Compound	Symmetry	Case	Method	Remark	Result	experimental value
Ca3Cu6Si2	Im-3m	-	r²SCAN	-	ΔE<sub>f</sub> -0.27 eV atom⁻¹	-
W/InAs (110) metal-semiconductor junction	-	-	r²SCAN with HSE06 band edges	this method failed a lab check: a barrier's change between two contacts on one III–V crystal; this method failed a lab check: a barrier's change between two nitrides or other such compounds on Si or Ge	n-type Schottky barrier height -0.304 eV; p-type Schottky barrier height 0.553 eV	-
monoclinic Nb<sub>6</sub>C<sub>5</sub>	-	-	r²SCAN	-	theoretical bandgap energy 0.00 eV	Nb6C5 (phase not stated): band gap = 0 eV (a metal, no gap)
Sr<sub>2</sub>InAlSe<sub>5</sub>	Cmc2<sub>1</sub>	-	r²SCAN+rVV10	-	hole mass parallel to the c-axis 1.0 m_0; hole effective mass along the a axis 2.1 m_0; hole effective mass along [010] 4.2 m_0	-
Mn5Si3-type Y<sub>5</sub>Si<sub>3</sub>	-	-	r²SCAN	-	rms vibrational amplitude of yttrium along a single axis at T = 298 K 0.088 angstrom; rms vibrational amplitude of silicon along a single axis at T = 298 K 0.090 angstrom	-
InNbO<sub>3</sub>	C2/m	-	r²SCAN	-	volumetric mass density 5.01 g cm⁻³; decomposition energy (negative if stable) 76 meV atom⁻¹; cohesion energy 5.75 eV atom⁻¹	-
Ca<sub>4</sub>GeP	P4/mmm	-	HSE06	-	theoretical bandgap energy 0.00 eV	-
hexagonal Y2O2S	P-3m1	interstitial S, in the growth that favours it most	r²SCAN with HSE06 band edges	further charges may be stable	defect formation enthalpy with the Fermi energy at midgap 3.44 eV	-
ordered Ca<sub>0.25</sub>Sr<sub>0.75</sub>S	P4/mmm	+1.5% biaxial strain in the (100) plane	r²SCAN	-	softest optical mode frequency at q = 0 (negative if unstable) 63.91 cm^-1; average high-frequency dielectric constant 4.312; directionally averaged long-wavelength refractive index 2.076	-
Se<sub>8</sub>S	P1	-	r²SCAN, for its lowest face	-	γ<sub>s</sub> 0.06 J/m²	-
P63/mmc La(0001) on C2/c Lu2SiO5(10-1)	-	-	r²SCAN+rVV10 with HSE06 band edges	this method failed a lab check: a barrier's change between two metals on one substrate	n-type Schottky barrier height 1.48 eV; p-type Schottky barrier height 5.04 eV	-
KFePuS<sub>3</sub>	P2<sub>1</sub>/m	-	r²SCAN+rVV10	-	convex hull distance ΔE<sub>hull</sub> 42 meV atom⁻¹; cohesion energy 4.60 eV atom⁻¹; volumetric mass density 4.74 g cm⁻³; formation enthalpy with spin-orbit coupling -1.462 eV atom⁻¹	-
Ca<sub>2</sub>Mg<sub>2</sub>As<sub>3</sub>	C2/m	-	r²SCAN	-	effective LO phonon energy ħω_LO 28 meV	-
Mg<sub>5</sub>(BO<sub>3</sub>)<sub>3</sub>F	Pnma	-	r²SCAN	-	rms vibrational amplitude of magnesium along a single axis at T = 0 K 0.049 angstrom; rms vibrational amplitude of boron along a single axis at T = 0 K 0.051 angstrom; rms vibrational amplitude of oxygen along a single axis at T = 0 K 0.052 angstrom; rms vibrational amplitude of fluorine along a single axis at T = 0 K 0.057 angstrom	-
AlB6As7	R3	-	TASK	-	harmonic mean of the directional hole effective masses 0.206 m_0	-
ZrCr<sub>2</sub>	Cmcm	(0 1 1) facet	r²SCAN	-	surface energy γ 1.99 J/m²	-
CdV<sub>4</sub>O<sub>11</sub>	C2/m	-	r²SCAN	-	shear modulus G 24 GPa; Young modulus 59 GPa	-
CaZn<sub>2</sub>As<sub>2</sub> (10-11) (P-3m1)/Ca<sub>2</sub>ZnN<sub>2</sub> (110) (I4/mmm)	-	-	r²SCAN+rVV10 with HSE06 band edges	-	VBO (CaZn<sub>2</sub>As<sub>2</sub> − Ca<sub>2</sub>ZnN<sub>2</sub>) 1.06 eV; CBO (CaZn<sub>2</sub>As<sub>2</sub> − Ca<sub>2</sub>ZnN<sub>2</sub>) 0.674 eV	-
Cu<sub>2</sub>TlAlS<sub>4</sub>	I-42m	-	HSE06	-	theoretical bandgap energy 0.96 eV	-
AgCuVSO<sub>3</sub>	P1	-	PBEsol	-	volumetric mass density 4.639 g cm⁻³; average nearest-neighbour interatomic distance 1.880 angstrom; a-axis lattice constant 5.050 angstrom; b 5.055 angstrom; mean distance between the copper site and the 3 closest atoms 1.955 angstrom	-
Ba<sub>3</sub>Sn<sub>2</sub>S<sub>7</sub>	P2<sub>1</sub>/c	-	r²SCAN+rVV10	without LO-TO splitting	highest Γ-point phonon frequency 406 cm^-1	-
Bi<sub>2</sub>MgO<sub>5</sub>	Pbca	-	r²SCAN+rVV10	-	magnetic moment 0.00 Bohr magnetons per atom	-
RhSi/ZnTe (001) metal-semiconductor junction	-	-	r²SCAN with HSE06 band edges	this method failed a lab check: a barrier's change between two contacts on one III–V crystal; this method failed a lab check: a barrier's change between two nitrides or other such compounds on Si or Ge	n-type Schottky barrier height 1.42 eV; p-type Schottky barrier height 0.54 eV	-
C<sub>4</sub>I<sub>2</sub>F<sub>6</sub>Te	C2/c	-	SevenNet-0+D3(BJ) (machine-learned potential)	-	softest optical mode frequency at q = 0 (negative if unstable) 15.92 cm^-1	-
Ca<sub>2</sub>BiScO<sub>6</sub>	P2<sub>1</sub>/c	-	r²SCAN	-	convex hull distance ΔE<sub>hull</sub> 0.0 meV atom⁻¹; cohesion energy 5.44 eV atom⁻¹; volumetric mass density 5.56 g cm⁻³; formation enthalpy with spin-orbit coupling -2.637 eV atom⁻¹	-
TiVCrFe	P4mm	-	r²SCAN	-	Ti atomic magnetic moment μ(Ti) -0.68 μB; V atomic magnetic moment μ(V) -1.36 μB; Cr atomic magnetic moment μ(Cr) 1.71 μB; Fe atomic magnetic moment μ(Fe) 2.06 μB	-
Sr<sub>8</sub>Mn<sub>2</sub>PtN<sub>8</sub>	C2/m	-	r²SCAN	metallic, and in good metals electrons carry most of the heat	B/G ratio 1.92; longitudinal wave velocity 4.72 km/s; sound velocity v<sub>T</sub> (shear mode) 2.62 km/s; mean sound speed 2.92 km/s; T<sub>D</sub> 326 K; glass limit of κ<sub>lat</sub> 0.78 W/m·K	-
NiC<sub>2</sub>O<sub>4</sub>	P2<sub>1</sub>/c	at 600 K	r²SCAN+U	-	cutoff frequency for 50% of the phonon heat transport 88 cm^-1; cutoff frequency for 90% of the phonon heat transport 219 cm^-1	-
K3Nb2AsSe11	Cc	-	r²SCAN+rVV10	-	splitting of the top two valence bands 0.00 eV	-
Y<sub>2</sub>SbO<sub>5</sub>	P-1	-	r²SCAN+rVV10	-	magnetic moment 0.00 Bohr magnetons per atom	-
ZnGe<sub>2</sub>(NH<sub>3</sub>)<sub>2</sub>(CH<sub>3</sub>)<sub>2</sub>SeS<sub>3</sub>	P1	-	derived from DFT (r²SCAN)	-	r2SCAN mean-field band gap underlying one-shot GW 2.94 eV	-
Zr2Ir2Al3Ga	Cm	+1% biaxial strain in the (010) plane	r²SCAN	-	a-axis lattice constant 9.816 angstrom; b 4.138 angstrom; lattice constant c 6.727 angstrom; volumetric mass density 8.721 g cm⁻³; average nearest-neighbour interatomic distance 2.589 angstrom; minimum first-shell distance around Ga 2.563 angstrom	-